{"formula": "MnScAlO4 (manganese scandium aluminum oxide)", "sg": "R3m, #160", "xc": "r²SCAN+U", "shear modulus [GPa]": 58, "Young's modulus [GPa]": 157}